Q: What does r2SCAN meta-GGA give for SnGe (space group Pmna) (-1% uniaxial strain along [010])?
A: The lowest optical phonon at the zone centre (negative if imaginary) is 37.78 cm⁻¹.

Q: What does rev-vdW-DF2 give for Ba2SrIn (space group P4/mmm)?
A: The lowest optical phonon at the zone centre (negative if imaginary) is 45.61 cm⁻¹.

Task: estimate the DFT (PBEsol) result for C54 TiGe2 (space group Fddd) (uniaxial strain ∥ [001]: -0.5%).
Answer: lowest optical phonon at the zone centre (negative if imaginary) 93.69 cm⁻¹

Q: What does DFT (PBEsol) give for MgCd4S2Te3 (space group R3m)?
A: The lowest optical phonon at the zone centre (negative if imaginary) is 22.17 cm⁻¹, the mean lattice thermal conductivity at 300 K is 3.089 W/(m K), the lattice thermal conductivity across the c axis at 300 K is 3.584 W/(m K) and the mean lattice thermal conductivity at 300 K with a single isotope of each element is 3.130 W/(m K).